First-principles data

K3Nd(PO4)2 (space group P21/m) was studied in hybrid DFT (HSE06) (remark: 4f levels left out), where its computed Eg (direct) equals 6.75 eV.
Within hybrid DFT (HSE06), C24H20Mn3N10O10 (space group No. 2) is found to have a computed Eg (direct) of 2.97 eV.